Computed values

## anatase-type tin(IV) oxide
LDA results
unit cell volume: 159.0 Å³
number of atoms in the cell: 12

## RbBa₂Cr₂F₁₁ (space group I4/mmm)
r²SCAN+U results
unit cell volume (Z = 2): 536.0 Å³
volume per atom: 16.75 Å³

## MgYPdAu (space group F4̄3m)
PBEsol results
unit cell volume: 308.0 Å³
number of formula units Z: 4

## Ag₃Pt (space group Pm3̄m)
EAM (force field) results
unit cell volume (Z = 1): 63.72 Å³
volume per atom: 15.93 Å³

## Cd₃ZnSe₄ (space group I4̄2m)
rMS-RPBEl results
unit cell volume: 446.9 Å³
number of formula units Z: 2
volume per atom: 27.93 Å³

## MgSn (space group Pm3̄m)
r2SCAN results
unit cell volume: 47.42 Å³
number of formula units Z: 1

## Ba₂BiBr (space group R3̄m)
r²SCAN+rVV10 results
unit cell volume (hexagonal axes): 507.7 Å³
number of formula units Z: 3
volume per atom: 42.31 Å³

## LaPt₂ZnAg (space group F222)
PBEsol results
unit cell volume: 390.2 Å³
number of atoms in the cell: 20
volume per atom: 19.51 Å³

## Ag₂Sc₄O₇ (space group P6₃/mmc)
r²SCAN+rVV10 results
unit cell volume (Z = 2): 346.3 Å³
volume per atom: 13.32 Å³

## Cu₁₆WMo₇O₃₂ (space group I222)
r²SCANh results
unit cell volume: 1652 Å³
number of formula units Z: 2
volume per atom: 14.75 Å³

## Fe₄Pd₄Co₅ (space group I4/m)
PET-OMat-S (machine-learned potential) results
unit cell volume (Z = 2): 330.5 Å³

## Al₂B₆N₅P₃ (space group P3m1)
GFN1-xTB (tight binding) results
unit cell volume: 155.0 Å³
number of formula units Z: 1

## Ba₃BiAs (space group R3̄)
r2SCAN results
unit cell volume (hexagonal axes, Z = 6): 1467 Å³
volume per atom: 48.90 Å³

## CsRbO (space group F-43m)
PBEsol results
unit cell volume (12 atoms): 327.6 Å³

## HfTi3O8 (space group Immm)
PET-MAD-S 1.6 (machine-learned potential) results
unit cell volume: 262.5 Å³
number of formula units Z: 2

## CsKCd₂AsP (space group C2/m)
PBEsol results
unit cell volume: 730.2 Å³
number of formula units Z: 4

## CoPdNi2Si2Ge2 (space group Pm)
PET-OMat-S (machine-learned potential) results
unit cell volume (Z = 1): 108.4 Å³
volume per atom: 13.54 Å³

## InSb(P₂O₇)₂ (space group Pna2₁)
r2SCAN results
unit cell volume (80 atoms): 1028 Å³
volume per atom: 12.85 Å³

## Cs₂MnPdCl₆ (space group R3̄m)
r²SCAN+U+rVV10 results
unit cell volume (hexagonal axes): 1534 Å³
number of formula units Z: 6

## Sn₂PtS₆ (space group R3̄)
rev-vdW-DF2 results
unit cell volume (hexagonal axes): 585.1 Å³
number of atoms in the cell: 27

## lithium hexafluorotantalate (LiTaF₆) (space group Fm3̄m)
HSE06 results
unit cell volume (32 atoms): 487.0 Å³

## LiSrNd₃TiO₈ (space group Cm)
r2SCAN results
unit cell volume (Z = 2): 364.0 Å³

## NaTaB3 (space group R-3m)
r²SCAN+rVV10 results
unit cell volume (hexagonal axes, 30 atoms): 345.6 Å³
volume per atom: 11.52 Å³

## Y₂IrCo (space group P4/mmm)
PET-OMat-S (machine-learned potential) results
unit cell volume (Z = 1): 78.52 Å³